Simulation summary

Within PBE, TaTe₄ [P4/mcc] is found to have a conventional cell volume (10 atoms) of 305.1 Å³.